First-principles data

- AuPtNb [Cmcm, #63]: r2SCAN meta-GGA abs. cross section per particle volume (small sphere in water, 400–700 nm) 13 μm²/μm³, abs. cross section per particle volume (small sphere in water, 700–1350 nm) 3.8 μm²/μm³